First-principles data

At the r²SCAN level, PtGa8O8 (Fm-3m) shows a band-gap shift per unit pressure of 33.0 meV/GPa, a theoretical band gap volume deformation potential of -5.65 eV, a theoretical rate of change of the minimum vertical gap with the natural logarithm of volume of -5.65 eV and a hydrostatic bulk modulus of 171 GPa.
At the HSE level, Be₂Li₂S₃ (C2/c, no. 15) shows a theoretical energy gap of 4.7 eV.
At the r2SCAN with spin–orbit coupling level, VNi₃Te₂Se₂ (Cmm2, no. 35) shows a net spin magnetization of 0.17 T.
At the r2SCAN+rVV10 level, ZrTe₃ (Cmcm, no. 63) shows a N(EF) with SOC of 0.29 per eV per atom.
At the r²SCAN level, In₃TiZr₄ (I4/mmm, no. 139) shows a plasma frequency ωp of 2.24 eV, an rms Fermi velocity ⟨v_F²⟩^(1/2) of 2.26 ×10⁵ m/s, a ρ0 × λ of 24.1 ×10⁻¹⁶ Ω m², a lowest plasma frequency ωp of 1.65 eV, a highest plasma frequency ωp in any direction of 2.49 eV and an electrical resistivity times electron mean free path (ρ·λ) for transport along the best axis of 20.2 ×10⁻¹⁶ Ω m².
According to r2SCAN with spin–orbit coupling, Cu₆La₄CaS₁₀ (P-1, no. 2) has an undoped thermopower at 900 K with ∇T along the direction of best electrical conduction of 592 uV/K, an intrinsic Seebeck coefficient along the second most conductive axis at 900 K of -25 uV/K and an intrinsic Seebeck coefficient along the least conductive principal axis at 900 K of 423 uV/K.
According to r²SCAN, mullite-type Al₅O₉B (at a temperature of 300 K) has a lattice contribution to the thermal conductivity parallel to a of 12 W/m·K, a lattice thermal conductivity along the b axis of 7.0 W/m·K and a lattice part of the thermal conductivity along c of 9.5 W/m·K. When it is measured, the thermal conductivity is 4.96 W/(m K) (ceramic, 298 K, 99% dense).
At the GGA-PBEsol level, AuNaS (P6₃/mmc, no. 194) (remark: doubtful: the cell is unstable against strain in DFT) shows a second-order elastic constant C11 of 63.80 GPa, a second-order elastic constant C12 of 158.1 GPa, a second-order elastic constant C13 of 16.59 GPa, a second-order elastic constant C33 of 37.68 GPa and a second-order elastic constant C44 of 10.05 GPa.